{"compound": "PtSn₂Nb₂S₁₀ (platinum tin niobium sulfide)", "space_group": "P3̄m1, no. 164", "method": "PBEsol+DMFT", "largest screened d-shell local moment in the paramagnetic phase [Bohr magnetons]": 0.226, "maximum short-time (τ = 0) d-shell moment [Bohr magnetons]": 1.685, "ratio of the quasiparticle effective mass to the band mass": 1.171}
{"compound": "Al₃GaSb₂Bi₂", "space_group": "Fmm2, no. 42", "system": "-3% uniaxial strain along [010]", "method": "revTPSS", "computed VBM–CBM gap [eV]": 0.20}
{"compound": "Sr₂Ir₅Si₄ (strontium iridium silicide)", "space_group": "Fmmm, no. 69", "method": "r2SCAN", "computed SOC-corrected band gap [eV]": 0.00}
{"compound": "SnGeO3", "space_group": "P21/c", "method": "r2SCAN+rVV10", "electron effective mass m* [mₑ]": 0.59}
{"compound": "Cd-Zr-Ag compound CdZrAg", "space_group": "P6₃/mmc, no. 194", "method": "LAK", "ΔEf [eV/atom]": 0.02}
{"compound": "SrTeO₄ (strontium tellurate)", "space_group": "Pbcn, no. 60", "system": "(111) facet", "method": "r2SCAN", "specific surface energy [J/m2]": 0.69}
{"compound": "Sc-Co-Bi compound Sc₄CoBi", "space_group": "C2/c, no. 15", "method": "r2SCAN", "net spin moment μS from a spin-orbit calculation [μB per formula unit]": 0.21}
{"compound": "In₃GaN₄ (indium gallium nitride)", "space_group": "Cm, no. 8", "method": "HSE06 with spin–orbit coupling", "electrical conductivity per relaxation time σ/τ of the undoped material in its most conductive direction at 600 K [×10¹⁸ per Ω m s]": 0.00027, "electrical conductivity per relaxation time σ/τ of the undoped material in its most conductive direction at 900 K [×10¹⁸ per Ω m s]": 0.014, "undoped electrical conductivity over relaxation time along the second principal axis at 600 K [×10¹⁸ per Ω m s]": 0.00027, "undoped electrical conductivity over relaxation time along the second principal axis at 900 K [×10¹⁸ per Ω m s]": 0.014, "electrical conductivity divided by relaxation time (undoped, third-best conducting axis, 600 K) [×10¹⁸ per Ω m s]": 0.00026, "electrical conductivity divided by relaxation time (undoped, third-best conducting axis, 900 K) [×10¹⁸ per Ω m s]": 0.013}
{"compound": "P-3m1 ZrSe2(0001) on P63/mmc WSe2(0001)", "method": "r2SCAN+rVV10", "W_sep [J/m2]": 0.290, "minimum interfacial distance [angstrom]": 3.55, "interface dipole potential step ΔV [eV]": 0.296}
{"compound": "CsRbAgF4", "space_group": "Cmcm", "method": "r2SCAN", "number of electrons in occupied 2p states per F atom": 5.7, "occupied F 2p band center relative to the Fermi level [eV]": -3.37}
{"compound": "Cs2SmReN4", "space_group": "Pc", "method": "DD-r2SCANH", "remark": "4f levels left out", "computed VBM–CBM gap [eV]": 3.64}
{"compound": "Nb1.875Fe0.125O5", "space_group": "C2/c", "system": "random alloy", "method": "r2SCAN", "average sphere-integrated spin moment magnitude per Fe atom [Bohr magnetons]": 1.95}
{"compound": "Ba₂YAuO₆ (barium yttrium gold oxide)", "space_group": "P4/mmm, no. 123", "system": "P4/mmm order with 67% unlike pairs", "method": "r2SCAN+D3(BJ)-ATM", "ΔE vs. Fm3̄m order [meV per atom]": 91.15}
{"compound": "Ba4Ag3Au", "space_group": "Pmm2", "method": "r2SCAN", "hyperbolic spectral bandwidth Δ(ħω) [eV]": 0.00, "absorptive part ε2 of the interband dielectric function averaged from 800 to 2500 nm": 22}
{"compound": "Ba-Pd-Zn compound Ba₄PdZn", "space_group": "C2/c, no. 15", "method": "r2SCAN", "Zn quadrupolar coupling constant CQ (absolute value) [MHz]": 5.97, "highest nuclear quadrupole resonance frequency of zinc [MHz]": 1.66}
{"compound": "Nb₂NiS₆ (niobium nickel sulfide)", "space_group": "C2/m, no. 12", "method": "r2SCAN+rVV10", "layer thickness between outermost atomic planes [angstrom]": 3.54, "interlayer d-spacing of the bulk [angstrom]": 5.88, "shortest interatomic distance between layers [angstrom]": 3.36}
{"compound": "LiCa₂IrO₆ (lithium calcium iridium oxide)", "space_group": "P2₁/c, no. 14", "method": "r2SCAN", "E_coh (SOC) [eV/atom]": 4.94}
{"compound": "Rb₂Ga₂SiGe", "space_group": "P6̄m2, no. 187", "system": "+3% biaxial strain in the (0001) plane", "method": "BEEF-vdW", "softest optical mode frequency at q = 0 (negative if unstable) [cm-1]": 47.35}
{"compound": "MgLaRhSi2", "space_group": "I-4m2", "system": "(100) surface, 8.2 Å film", "method": "HSE06", "DOS within ~0.2 eV of EF [states/eV per atom]": 0.499}
{"compound": "Mg-Al compound Mg₃Al", "space_group": "Imm2, no. 44", "method": "r2SCAN", "density of states at the Fermi level [per eV per atom]": 0.39}
{"compound": "CdFe₂AsO₄", "space_group": "C2/c, no. 15", "method": "r2SCAN+U", "electron effective mass m* [mₑ]": 0.16}
{"compound": "Sr3CaHf4O12", "space_group": "Pm", "method": "r2SCAN", "C46 [GPa]": 1.4}
{"compound": "Ba₂Sr₂Y₂Cu₆O₁₃", "space_group": "Fmm2, no. 42", "method": "r2SCAN+U", "minimum copper–oxygen bond distance d_min [angstrom]": 1.81, "minimum yttrium–oxygen bond distance d_min [angstrom]": 2.34, "minimum strontium–oxygen bond distance d_min [angstrom]": 2.58, "minimum barium–oxygen bond distance d_min [angstrom]": 2.71}
{"compound": "Co-Ir-Pt compound Co₂Ir₃Pt₂", "space_group": "Cmmm, no. 65", "method": "r2SCAN", "maximum spin moment within an atomic sphere [Bohr magnetons]": 2.13}